Calculated properties

Crystal & Space group & Theory & Remark & Magnetic moment [μB per formula unit] \\
\hline
Sc11Ti13N22 & C2/m & r²SCAN & - & 0.00 \\
BiFeO3 & R3c & GGA-PBEsol & other calculations of this phase find no net moment & 2.72 \\
spinel Fe2GeO4 & - & r²SCAN & - & 8.00 \\
CaNiGe3 & I4mm & r²SCAN & - & 0.00 \\
YFe2CoC & P4/mmm & r²SCAN & doubtful: two programs disagree under PBEsol; another spin order may be lower & 5.91 \\
MnCr2O4 & Fd-3m & r2SCAN+U & - & 1.00 \\
antiperovskite Rb3AuO & Pm-3m & r2SCAN+rVV10 & - & 0.00 \\
Os4PtBe3 & P4/mmm & r²SCAN & - & 0.00 \\
Cr2OSCl2 & Pmm2 & rev-vdW-DF2 & another spin order may be lower & 6.0 \\
Sc3ZrCo4 & P4/mmm & r²SCAN & - & 1.61 \\
BaPbRu2O6 & I-42m & GGA-PBEsol & another spin order may be lower & 3.29 \\
FeNi8Ga3 & Immm & r²SCAN & - & 0.00 \\
lacunar spinel GaMo4S8 & F-43m & vdW-DF3-opt2 & - & 1.00 \\
Li3SmBi2 & P-3m1 & r²SCAN & other calculations of this phase find no net moment & 5.37 \\
CaAgZn & C2/m & r²SCAN & - & 0.00 \\
MnF2 & I4/mmm & PBEsol+SOC & - & 0.00 \\
Zr4Cu3PdAl4 & P2/m & HSE & another spin order may be lower & 4.40 \\
MgPd2 & Pnma & r²SCAN & - & 0.00 \\
La(CN2)Cl & P21/m & r2SCAN+rVV10 & - & 0.00 \\
GdPtCu2Zn2 & Amm2 & r2SCAN+rVV10 & - & 7.6 \\
Sc2WC2N & P63/mmc & r²SCAN & - & 0.00 \\
Fe2Co2Ge & R-3m & r²SCAN & - & 8.59 \\
TcIr3 & P63/mmc & r²SCAN & - & 0.00 \\
Fe4Co4N & I4/mmm & r²SCAN & another spin order may be lower & 17.82 \\